1. Ni4Hg3Sn3 [P2/m]: DFT (PBE) cell volume 184.7 Å³, number of atoms in the cell 10, volume per atom 18.47 Å³
2. CsLi2(OH)3 [P21/m]: DFT (r2SCAN) unit cell volume (18 atoms) 204.1 Å³